{"compound": "ordered Sc0.5In0.5N", "space_group": "P4/mmm", "system": "under an applied pressure of 3 GPa", "method": "SCAN", "electron effective mass [m_e]": 0.14}
{"compound": "Ge2SiN4", "space_group": "Cc", "system": "under biaxial strain of -1.5% in the (010) plane", "method": "optB86b-vdW", "electron effective mass [m_e]": 0.31}
{"compound": "MgPb2Se2Te", "space_group": "I4/mmm", "method": "SCAN", "electron effective mass [m_e]": 0.19}
{"compound": "Zn2CdSeTe2", "space_group": "I-4m2", "method": "DFT-PBEsol", "electron effective mass [m_e]": 0.07}
{"compound": "CaMg2N2 (calcium magnesium nitride)", "space_group": "P-3m1", "method": "DFT-r2SCAN", "electron effective mass [m_e]": 0.25}
{"compound": "zincblende zinc sulphide", "system": "+1% strain applied along the [110] axis", "method": "DFT-PBEsol", "electron effective mass [m_e]": 0.17, "experiment": "unstrained ZnS (zincblende, F-43m): electron mass 0.34 m_e (average mass at zone centre)"}
{"compound": "CaF2 (calcium fluoride)", "space_group": "Fm-3m", "system": "under biaxial strain of -3% in the (001) plane", "method": "r2SCAN+rVV10", "electron effective mass [m_e]": 0.57}
{"compound": "ordered Ge0.5Si0.5C", "space_group": "P-4m2", "method": "DFT-PBEsol", "electron effective mass [m_e]": 0.30}
{"compound": "iron indium nitride FeInN2", "space_group": "Pna21", "method": "DFT-r2SCAN", "electron effective mass [m_e]": 0.72}
{"compound": "Li8Se3O", "space_group": "Pm-3m", "method": "DFT-r2SCAN", "electron effective mass [m_e]": 0.43}
{"compound": "rhombohedral BTO", "space_group": "R3m", "method": "revPBE", "electron effective mass [m_e]": 0.95, "experiment": "BaTiO3 (phase not stated): electron mass 10 m_e (smallest effective mass, slightly oxygen-deficient)"}
{"compound": "Cd2LaSbO6", "space_group": "R3", "method": "DFT-r2SCAN", "electron effective mass [m_e]": 0.30}
{"compound": "AgNO3 (silver(I) nitrate)", "space_group": "R-3c", "system": "in the NaNO3 lattice", "method": "DFT (LDA)", "remark": "doubtful", "electron effective mass [m_e]": 2.92}
{"compound": "β-potassium bismuth sulfide", "method": "DFT-r2SCAN", "electron effective mass [m_e]": 0.29}
{"compound": "Mg4CaSb2Te2", "space_group": "R-3m", "method": "DFT-r2SCAN", "electron effective mass [m_e]": 0.39}
{"compound": "yttrium scandium indium nitride YScIn2N4", "space_group": "I-4m2", "method": "DFT-PBEsol", "electron effective mass [m_e]": 0.19}
{"compound": "AlB2N2P", "space_group": "I-4m2", "method": "DFT-PBE", "electron effective mass [m_e]": 0.36}
{"compound": "HfSiC2", "space_group": "P3m1", "method": "DFT-PBEsol", "electron effective mass [m_e]": 0.34}
{"compound": "cubic cadmium telluride", "method": "DFT-PBE", "electron effective mass [m_e]": 0.06, "experiment": "electron mass 0.1 m_e (zincblende, 300 K)"}
{"compound": "ordered CdS0.5Se0.5", "space_group": "P-4m2", "system": "+1% strain applied along the [001] axis", "method": "GLLB-SC", "electron effective mass [m_e]": 0.13}
{"compound": "ZnGeN2 (zinc germanium nitride)", "space_group": "Pmc21", "method": "DFT-r2SCAN", "electron effective mass [m_e]": 0.20}
{"compound": "BaMg2Sb2", "space_group": "P-3m1", "method": "PBE+D3(BJ)", "electron effective mass [m_e]": 0.32}
{"compound": "α-cristobalite germania", "space_group": "P41212", "method": "DFT (LDA)", "electron effective mass [m_e]": 0.41}
{"compound": "GeAsTe4I3", "space_group": "P3m1", "method": "r2SCAN+D4", "electron effective mass [m_e]": 0.38}